First-principles data

Task: estimate the r²SCAN result for Hf₃RhSi₃ (hafnium rhodium silicide) in #63.
Answer: mean Bader basin volume (Hf) 14.4 Å³, mean Bader basin volume (Rh) 19.9 Å³ and mean Bader basin volume (Si) 17.3 Å³

Task: estimate the r²SCAN result for the Sc-Mg-In compound ScMgIn₂ in #63.
Answer: quadrupole coupling size (Mg) 2.06 MHz, highest NQR line (Mg) 0.552 MHz, field gradient Vzz (In) -6.14 ×10²¹ V/m², field gradient's asymmetry (In) 0.58, quadrupole coupling size (In) 115 MHz and highest NQR line (In) 18.6 MHz

Q: What does r²SCAN give for TiGeRuO₆ in #7?
A: The largest atomic moment is 0.89 μB and the magnetisation is 0.00 T.

Task: estimate the r2SCAN+rVV10 result for Sr2Bi2CuO6 in Cccm.
Answer: theoretical band gap 0.00 eV

Q: What does HSE06 give for NiMnCr₄Se₈ (nickel manganese chromium selenide) in #216 (remark: doubtful)?
A: The theoretical band gap is 0.00 eV.

Task: estimate the r2SCAN and r2SCAN+rVV10 result for diniobium pentoxide in #11.
Answer: highest polar longitudinal frequency 1025 cm-1

Q: What does r²SCAN give for Na2NbSbO6 in R3 (element: Na)?
A: The binding energy of the loosest Na atom is 5.61 eV, the voltage for the loosest Na atom is 5.61 V, the volume that the loosest Na atom takes up is -7.6 Å³, the change of the cell's net moment with one Na atom removed is 1 μB and the voltage at which the first Na leaves is 5.61 V.

Q: What does r2SCAN+rVV10 give for InSb₂Se in #11 (remark: metallic, and in good metals electrons carry most of the heat)?
A: The bulk over shear modulus is 1.81, the longitudinal sound speed is 2.97 km/s, the transverse sound speed is 1.68 km/s, the mean sound speed is 1.87 km/s, the Debye temperature is 182 K and the minimum lattice thermal conductivity is 0.38 W/(m K).

Task: estimate the HSE06 result for holes in TbCl₂F in #15.
Answer: Seebeck coefficient at 300 K (doping 1e+18 per cm³) 682 μV/K, Seebeck coefficient at 300 K (doping 1e+19 per cm³) 484 μV/K, Seebeck coefficient at 300 K (doping 1e+20 per cm³) 289 μV/K and Seebeck coefficient at 300 K (doping 1e+21 per cm³) 119 μV/K

Q: What does r²SCAN give for the (0001) surface of AgCu3O2 in R-3m (ending in O over AgCu3)?
A: The tensile surface stress averaged over directions is 1.3 N/m.

Q: What does r2SCAN+rVV10 give for TmTl(100) [Pm3̄m] deposited on InS(100) [Pnnm], fit 2?
A: The shortest distance across is 2.56 Å and the interface dipole is -2.44 eV.

Task: estimate the r²SCAN result for the Ni-Rh compound NiRh₂ in #71.
Answer: unscreened plasma energy of free electrons 5.69 eV, least unscreened plasma energy over polarisations 4.80 eV, lowest plasmon 8.65 eV, plasmonic quality −ε1/ε2 at 633 nm 0.86, sunlight absorbed by an opaque piece 22 % and daylight through a 10 nm film 12 %

Task: estimate the r2SCAN+rVV10 result for Sc₅BiSb₄ (scandium bismuth antimonide) in #71.
Answer: unscreened plasma energy of free electrons 2.68 eV, lowest plasmon 15.61 eV, sunlight absorbed by an opaque piece 55 %, daylight through a 10 nm film 28 %, width of hyperbolic range 0.00 eV and mean interband ε2 from 800 to 2500 nm 12

Task: estimate the r²SCAN result for a Sn-on-Sb substitution (Sn_Sb) in In₄N₂PSb in #38 (1 out of 4).
Answer: substitution energy 0.01 eV

Q: What does r2SCAN with HSE06 band edges give for a F-on-O substitution (F_O) in β-anhydrous magnesium sulfate (Wyckoff position 4c at (0.12, 0.25, 0.77))?
A: The unpaired electrons (charge +1) is 0.00, the unpaired electrons (charge 0) is 1 and the unpaired electrons (charge -1) is 0.00.

Q: What does r²SCAN give for Ba₂CuGe₃ (barium copper germanide) in #69?
A: The sunlight absorbed by an opaque piece is 57 %, the daylight through a 10 nm film is 33 %, the width of hyperbolic range is 0.00 eV and the mean interband ε2 from 800 to 2500 nm is 18.